DFT results

* Tl2HfCl6 (space group No. 225): r2SCAN with spin–orbit coupling valence-band spin splitting 0.00 meV, linear-in-k valence-band spin-splitting parameter 0.00 eV Å, conduction-band split-off energy 0.16 eV, conduction band spin-splitting energy 0.00 meV, spin-splitting coefficient α_CB 0.00 eV Å
* Na2ThTeO6 (space group No. 148): r2SCAN with spin–orbit coupling valence-band spin splitting 0.00 meV, linear-in-k valence-band spin-splitting parameter 0.00 eV Å, conduction band spin-splitting energy 0.00 meV, spin-splitting coefficient α_CB 0.00 eV Å